According to r2SCAN+U, Ca2NiO4 in I4/mmm has a L* of 55, a redness (a*) of -13, a CIELAB b* of -1 and a CIELAB chroma C* of 13.

According to r²SCAN, tetragonal Ba2MgZn3In4 in P-4m2 has a L* of 78, a redness (a*) of 2, a CIELAB b* of -2 and a CIELAB chroma C* of 3.

At the r²SCAN level, Sc3AuGa2 in P4/mmm shows a L* of 79, a redness (a*) of 1, a CIELAB b* of 5 and a CIELAB chroma C* of 5.

At the r²SCAN level, monoclinic LaRhSn in C2/m shows a L* of 74, a redness (a*) of -1, a CIELAB b* of 3 and a CIELAB chroma C* of 3.